Computed values

compound & space group & method & high-frequency dielectric constant ε$_{∞}$ (r2SCAN) \\
\hline
Al$_{2}$MgSe$_{4}$ & R$\bar{3}$m, No. 166 & DFT (r2SCAN) & 5.28 \\
AsCo$_{2}$GaTa$_{2}$ & I$\bar{4}$2d, No. 122 & DFT (r2SCAN) & 18.88 \\
CuInSiS4 & I-4 & DFT (r2SCAN) & 6.22 \\
Cl$_{2}$Cs$_{2}$PdRb$_{2}$Te$_{2}$ & Cmmm, No. 65 & DFT (r2SCAN) & 4.71 \\